First-principles data

Crystal; Symmetry; Theory; Result
Cl4 In1 Pb1 Rb1; I4mm, no. 107; r2SCAN+rVV10; "electron density-of-states effective mass 4.0 m_e; effective density of states at the conduction band edge at 300 K 2e+20 cm⁻³; energy distance from the lowest conduction band to the next 0.00 eV; hole effective mass m_p* 0.39 m_e; m*_DOS,h 1.1 m_e; effective density of states for holes at T = 300 K 3e+19 cm⁻³"
Cu10 Mg1 Sr1; Pmmm, no. 47; DFT-r2SCAN; "elastic tensor component C11 194 GPa; elastic tensor component C12 81.1 GPa; elastic tensor component C13 67.2 GPa; elastic tensor component C22 156 GPa; elastic tensor component C23 73.2 GPa; elastic tensor component C33 154 GPa"